Simulation summary

r2SCAN gives Y4In2CN (P-3m1, #164) a C 2p PDOS per atom integrated over occupied states of 3.4, an EF-referenced center of mass of the occupied C 2p partial DOS of -1.65 eV, a N 2p PDOS per atom integrated over occupied states of 4.1 and an EF-referenced center of mass of the occupied N 2p partial DOS of -3.55 eV.
r2SCAN+U predicts that Ni2O(SO4) (I41/amd, #141) has a Ni 3d PDOS per atom integrated over occupied states of 8.2, a Ni 3d-band center vs. VBM (occupied states) of -3.34 eV, a S 3p PDOS per atom integrated over occupied states of 1.2, a S 3p-band center vs. VBM (occupied states) of -8.45 eV, an O 2p PDOS per atom integrated over occupied states of 5.0 and an O 2p-band center vs. VBM (occupied states) of -4.62 eV.
r2SCAN predicts that Ba2Pd6BSb (R-3m, #166) has a Sb 5s PDOS per atom integrated over occupied states of 1.6, an EF-referenced center of mass of the occupied Sb 5s partial DOS of -9.89 eV, a Sb 5p PDOS per atom integrated over occupied states of 4.0 and an EF-referenced center of mass of the occupied Sb 5p partial DOS of -3.07 eV.
r2SCAN gives Nb3Mo2Pd (P4/mmm, #123) a Nb 4d PDOS per atom integrated over occupied states of 4.1, an EF-referenced center of mass of the occupied Nb 4d partial DOS of -2.43 eV, a Mo 4d PDOS per atom integrated over occupied states of 5.3, an EF-referenced center of mass of the occupied Mo 4d partial DOS of -2.22 eV, a Pd 4d PDOS per atom integrated over occupied states of 9.1 and an EF-referenced center of mass of the occupied Pd 4d partial DOS of -4.00 eV.
r2SCAN+U gives NaCr2Cl6 (C2/m) a Cr 3d PDOS per atom integrated over occupied states of 4.5, a Cr 3d-band center vs. VBM (occupied states) of -3.46 eV, a Cl 3p PDOS per atom integrated over occupied states of 5.5 and a Cl 3p-band center vs. VBM (occupied states) of -4.27 eV.
r2SCAN predicts that Ce3Ag4Ge4 (Immm, #71) has a Ce 5d PDOS per atom integrated over occupied states of 2.2, an EF-referenced center of mass of the occupied Ce 5d partial DOS of -2.40 eV, a Ce 4f PDOS per atom integrated over occupied states of 1.2, an EF-referenced center of mass of the occupied Ce 4f partial DOS of -0.31 eV, an Ag 4d PDOS per atom integrated over occupied states of 9.7 and an EF-referenced center of mass of the occupied Ag 4d partial DOS of -5.15 eV.
r2SCAN gives LaNiGe3 (I4mm) a La 5d PDOS per atom integrated over occupied states of 2.2, an EF-referenced center of mass of the occupied La 5d partial DOS of -3.54 eV, a La 4f PDOS per atom integrated over occupied states of 0.2, an EF-referenced center of mass of the occupied La 4f partial DOS of -1.80 eV, a Ni 3d PDOS per atom integrated over occupied states of 8.9 and an EF-referenced center of mass of the occupied Ni 3d partial DOS of -2.50 eV.
r2SCAN+rVV10 gives 1T-chromium disulfide a Cr 3d PDOS per atom integrated over occupied states of 4.8, an EF-referenced center of mass of the occupied Cr 3d partial DOS of -2.29 eV, a S 3p PDOS per atom integrated over occupied states of 4.4 and an EF-referenced center of mass of the occupied S 3p partial DOS of -2.91 eV.
r2SCAN predicts that Ba2Au7Bi (P-4m2, #115) has a Bi 6p PDOS per atom integrated over occupied states of 3.7 and an EF-referenced center of mass of the occupied Bi 6p partial DOS of -3.06 eV.
r2SCAN+rVV10 gives Y2Te3 (Fddd) an Y 4d PDOS per atom integrated over occupied states of 1.9, a Te 5s PDOS per atom integrated over occupied states of 1.7, a Te 5s-band center vs. VBM (occupied states) of -10.46 eV, a Te 5p PDOS per atom integrated over occupied states of 4.6 and a Te 5p-band center vs. VBM (occupied states) of -2.02 eV.
r2SCAN predicts that PbUHfO6 (P-31c, #163) has a U 5f PDOS per atom integrated over occupied states of 2.4, a U 5f-band center vs. VBM (occupied states) of -2.28 eV, a Hf 5d PDOS per atom integrated over occupied states of 1.7, a Hf 5d-band center vs. VBM (occupied states) of -3.34 eV, an O 2p PDOS per atom integrated over occupied states of 4.7 and an O 2p-band center vs. VBM (occupied states) of -2.62 eV.
r2SCAN predicts that Pu2CuSi2 (C2/m, #12) has a Si 3p PDOS per atom integrated over occupied states of 2.7 and an EF-referenced center of mass of the occupied Si 3p partial DOS of -2.71 eV.
r2SCAN predicts that Hf2TiAu (P4/mmm, #123) has a Hf 5d PDOS per atom integrated over occupied states of 3.2, an EF-referenced center of mass of the occupied Hf 5d partial DOS of -1.79 eV, a Ti 3d PDOS per atom integrated over occupied states of 2.8, an EF-referenced center of mass of the occupied Ti 3d partial DOS of -1.18 eV, an Au 5d PDOS per atom integrated over occupied states of 9.5 and an EF-referenced center of mass of the occupied Au 5d partial DOS of -5.44 eV.
r2SCAN predicts that La2Ir4AuGe3 (P-4m2, #115) has an Au 5d PDOS per atom integrated over occupied states of 9.6, an EF-referenced center of mass of the occupied Au 5d partial DOS of -5.06 eV, a Ge 4s PDOS per atom integrated over occupied states of 1.4, an EF-referenced center of mass of the occupied Ge 4s partial DOS of -9.45 eV, a Ge 4p PDOS per atom integrated over occupied states of 2.8 and an EF-referenced center of mass of the occupied Ge 4p partial DOS of -4.08 eV.
r2SCAN predicts that lithium aluminium sulfate (C2/m, #12) has an Al 3p PDOS per atom integrated over occupied states of 0.8, an Al 3p-band center vs. VBM (occupied states) of -7.12 eV, a S 3p PDOS per atom integrated over occupied states of 1.2, a S 3p-band center vs. VBM (occupied states) of -6.66 eV, an O 2p PDOS per atom integrated over occupied states of 4.9 and an O 2p-band center vs. VBM (occupied states) of -3.31 eV.
r2SCAN predicts that yttrium orthotantalate (P21/c, #14) has an Y 4d PDOS per atom integrated over occupied states of 1.1, an Y 4d-band center vs. VBM (occupied states) of -2.70 eV, a Ta 5d PDOS per atom integrated over occupied states of 2.3, a Ta 5d-band center vs. VBM (occupied states) of -3.61 eV, an O 2p PDOS per atom integrated over occupied states of 4.9 and an O 2p-band center vs. VBM (occupied states) of -2.15 eV.
r2SCAN+U gives Li6MnFe3(PO4)6 (P1, #1) a Mn 3d PDOS per atom integrated over occupied states of 4.9, a Mn 3d-band center vs. VBM (occupied states) of -3.48 eV, a Fe 3d PDOS per atom integrated over occupied states of 5.6, a Fe 3d-band center vs. VBM (occupied states) of -6.20 eV, a P 3p PDOS per atom integrated over occupied states of 1.0 and a P 3p-band center vs. VBM (occupied states) of -5.55 eV.
r2SCAN predicts that TmCuAl (P-62m, #189) has a Tm 5d PDOS per atom integrated over occupied states of 2.2, an EF-referenced center of mass of the occupied Tm 5d partial DOS of -2.25 eV, a Cu 3d PDOS per atom integrated over occupied states of 9.7, an EF-referenced center of mass of the occupied Cu 3d partial DOS of -3.56 eV, an Al 3p PDOS per atom integrated over occupied states of 2.5 and an EF-referenced center of mass of the occupied Al 3p partial DOS of -2.67 eV.
r2SCAN predicts that BaGe2O2N2 (Pbcn, #60) has an O 2p PDOS per atom integrated over occupied states of 5.2, an O 2p-band center vs. VBM (occupied states) of -1.61 eV, a N 2p PDOS per atom integrated over occupied states of 4.4 and a N 2p-band center vs. VBM (occupied states) of -2.72 eV.
r2SCAN gives Ni3Pt (I4/mmm, #139) a Ni 3d PDOS per atom integrated over occupied states of 8.8, an EF-referenced center of mass of the occupied Ni 3d partial DOS of -2.21 eV, a Pt 5d PDOS per atom integrated over occupied states of 9.0 and an EF-referenced center of mass of the occupied Pt 5d partial DOS of -4.08 eV.
r2SCAN+rVV10 predicts that C11H9NO4 (P21, #4) has a N 2p PDOS per atom integrated over occupied states of 3.6 and a N 2p-band center vs. VBM (occupied states) of -5.40 eV.
r2SCAN predicts that TiPt5Sb (P4/mmm) has a Sb 5p PDOS per atom integrated over occupied states of 3.3 and an EF-referenced center of mass of the occupied Sb 5p partial DOS of -4.92 eV.
r2SCAN+rVV10 predicts that Ca2PtSb (P21/m) has a Pt 5d PDOS per atom integrated over occupied states of 9.4, an EF-referenced center of mass of the occupied Pt 5d partial DOS of -2.69 eV, a Sb 5s PDOS per atom integrated over occupied states of 1.7, an EF-referenced center of mass of the occupied Sb 5s partial DOS of -9.52 eV, a Sb 5p PDOS per atom integrated over occupied states of 4.4 and an EF-referenced center of mass of the occupied Sb 5p partial DOS of -2.55 eV.
r2SCAN predicts that Ta2Mn3Ir (R-3m, #166) has a Ta 5d PDOS per atom integrated over occupied states of 4.1, an EF-referenced center of mass of the occupied Ta 5d partial DOS of -2.29 eV, a Mn 3d PDOS per atom integrated over occupied states of 5.7, an EF-referenced center of mass of the occupied Mn 3d partial DOS of -2.85 eV, an Ir 5d PDOS per atom integrated over occupied states of 7.9 and an EF-referenced center of mass of the occupied Ir 5d partial DOS of -3.89 eV.
r2SCAN predicts that Pd5Se (C2/m, #12) has a Pd 4d PDOS per atom integrated over occupied states of 9.3, an EF-referenced center of mass of the occupied Pd 4d partial DOS of -2.53 eV, a Se 4p PDOS per atom integrated over occupied states of 4.0 and an EF-referenced center of mass of the occupied Se 4p partial DOS of -5.75 eV.
r2SCAN gives YCu4ZnGa2 (R-3m, #166) a Ga 4s PDOS per atom integrated over occupied states of 1.3, an EF-referenced center of mass of the occupied Ga 4s partial DOS of -6.92 eV, a Ga 4p PDOS per atom integrated over occupied states of 2.9 and an EF-referenced center of mass of the occupied Ga 4p partial DOS of -3.17 eV.
r2SCAN+U gives lutetium nickelate (P21/c, #14) an O 2p PDOS per atom integrated over occupied states of 5.0 and an O 2p-band center vs. VBM (occupied states) of -3.05 eV.
r2SCAN+rVV10 gives panichiite (ammonium stannic chloride) a Sn 5p PDOS per atom integrated over occupied states of 1.1, a Sn 5p-band center vs. VBM (occupied states) of -3.07 eV, a Cl 3p PDOS per atom integrated over occupied states of 5.5 and a Cl 3p-band center vs. VBM (occupied states) of -1.25 eV.
r2SCAN predicts that Ag(BF4)3 (R3c, #161) has an Ag 4d PDOS per atom integrated over occupied states of 9.0, an Ag 4d-band center vs. VBM (occupied states) of -3.14 eV, a B 2p PDOS per atom integrated over occupied states of 0.8, a B 2p-band center vs. VBM (occupied states) of -4.28 eV, a F 2p PDOS per atom integrated over occupied states of 5.5 and a F 2p-band center vs. VBM (occupied states) of -2.29 eV.
r2SCAN+rVV10 predicts that LaAg(IO3)4 (Cc) has an I 5p PDOS per atom integrated over occupied states of 2.2, an I 5p-band center vs. VBM (occupied states) of -5.85 eV, an O 2p PDOS per atom integrated over occupied states of 4.8 and an O 2p-band center vs. VBM (occupied states) of -3.16 eV.
r2SCAN gives Mn2FeAl (Imm2, #44) a Mn 3d PDOS per atom integrated over occupied states of 5.7, an EF-referenced center of mass of the occupied Mn 3d partial DOS of -2.62 eV, a Fe 3d PDOS per atom integrated over occupied states of 6.9, an EF-referenced center of mass of the occupied Fe 3d partial DOS of -2.06 eV, an Al 3p PDOS per atom integrated over occupied states of 2.7 and an EF-referenced center of mass of the occupied Al 3p partial DOS of -3.50 eV.
r2SCAN predicts that Ir2TiAl (I4/mmm, #139) has an Ir 5d PDOS per atom integrated over occupied states of 8.1, an EF-referenced center of mass of the occupied Ir 5d partial DOS of -3.62 eV, a Ti 3d PDOS per atom integrated over occupied states of 2.8, an EF-referenced center of mass of the occupied Ti 3d partial DOS of -3.30 eV, an Al 3p PDOS per atom integrated over occupied states of 2.4 and an EF-referenced center of mass of the occupied Al 3p partial DOS of -4.53 eV.